DFT results

[r2SCAN] Ca2Cu3PdSn4 (P-4m2): ε″ (interband, 0.5 eV) = 69, ε″ (interband, 0.75 eV) = 39, ε″ (interband, 1 eV) = 21, ε″ (interband, 1.25 eV) = 29, ε″ (interband, 1.5 eV) = 20, ε″ (interband, 2 eV) = 8.7